Calculated properties

Within rev-vdW-DF2, PtTe [R-3m, No. 166] (uniaxial strain ε = -2.4% along [1-100]) is found to have a minimum optical phonon frequency ω_min at the Γ point (imaginary modes negative) of 88.76 cm-1.